DFT results

Sn3Ge2 in Imm2; HSE; unit cell volume 601.2 Å³; number of formula units Z 4
Cs<sub>2</sub>TiSnW<sub>2</sub>O<sub>8</sub>(AsO<sub>4</sub>)<sub>2</sub> in P1, No. 1; r²SCAN; unit cell volume (Z = 1) 434.9 Å³
BaNi<sub>2</sub>GeP in P4/nmm, No. 129; r²SCAN; cell volume (10 atoms) 193.8 Å³
InNbO<sub>3</sub> in Fd-3m, No. 227; r²SCAN; volume of the conventional unit cell 1183 Å³; number of atoms in the cell 80
HfWN<sub>2</sub> in P-3m1, No. 164; r²SCAN; unit-cell volume (4 atoms) 43.44 Å³
Cs<sub>3</sub>LiHg<sub>2</sub>F<sub>9</sub> in P-3m1, No. 164; r²SCAN; unit-cell volume (15 atoms) 259.8 Å³; volume per atom 17.32 Å³
TiNiSi<sub>4</sub> in R-3m, No. 166; GGA-PBEsol; conventional cell volume (hexagonal axes, 18 atoms) 260.0 Å³
LaGaSe<sub>2</sub> in Pmc2<sub>1</sub>, No. 26; HISS; unit cell volume (Z = 2) 198.1 Å³
CuReO<sub>4</sub> (copper(I) perrhenate) in I-4, No. 82; r²SCAN; volume of the conventional unit cell (12 atoms) 270.2 Å³
YCuSi<sub>2</sub> in Cmcm, No. 63; r²SCAN; cell volume (Z = 4) 269.1 Å³
HfZr<sub>2</sub>SiO<sub>8</sub> in I-42m, No. 121; PET-OMat-S (machine-learned potential); cell volume V 260.5 Å³; number of formula units Z 2; volume per atom 10.86 Å³
CH<sub>6</sub>MnN<sub>10</sub> in P2<sub>1</sub>/c, No. 14; r2SCAN+rVV10; unit cell volume (72 atoms) 748.8 Å³; volume per atom 10.40 Å³
Y<sub>3</sub>FeO<sub>6</sub> in Cmc2<sub>1</sub>, No. 36; GGA-PBE; volume of the unit cell 540.4 Å³; number of formula units Z 4; volume per atom 13.51 Å³
Cd3Hg3S2Se4 in P3m1; SevenNet-0 (machine-learned potential); conventional cell volume (12 atoms) 349.7 Å³
Ga<sub>2</sub>AlPAs<sub>2</sub> in I-4m2, No. 119; GGA-PBEsol; unit cell volume 262.4 Å³; number of formula units Z 2; volume per atom 21.86 Å³
MnCo in Cmcm; MACE-MPA-0 (machine-learned potential); cell volume V (16 atoms) 172.8 Å³
O3-NaVS<sub>2</sub> in R-3m, No. 166; GGA-PBEsol; cell volume (hexagonal axes) 209.9 Å³; number of atoms in the cell 12; volume per atom 17.49 Å³
WP (tungsten phosphide) in P6<sub>3</sub>mc, No. 186; PET-OMat-S (machine-learned potential); conventional cell volume 64.72 Å³; number of atoms in the cell 4; volume per atom 16.18 Å³
hcp tin; GGA-PBEsol; cell volume V 52.19 Å³; number of atoms in the cell 2
Sr<sub>3</sub>CaAu<sub>6</sub>Sn<sub>4</sub> in R-3m, No. 166; r²SCAN; unit cell volume (hexagonal axes) 1035 Å³; number of formula units Z 3
CaTiSiO<sub>5</sub> (calcium titanium silicate) in C2/c, No. 15; r²SCAN; volume of the unit cell 368.3 Å³; number of atoms in the cell 32
CuAg<sub>5</sub>Sn<sub>2</sub>Sb<sub>2</sub> in Pm, No. 6; PET-OMat-S (machine-learned potential); conventional cell volume (10 atoms) 213.9 Å³
FeNi<sub>3</sub>B<sub>4</sub> in Cm, No. 8; GGA-PBEsol; unit cell volume 124.6 Å³; number of formula units Z 2
Mn<sub>7</sub>V<sub>4</sub>O<sub>16</sub>(OH)<sub>3</sub> in P6<sub>3</sub>mc, No. 186; r2SCAN+U+rVV10; conventional cell volume 770.2 Å³; number of atoms in the cell 66; volume per atom 11.67 Å³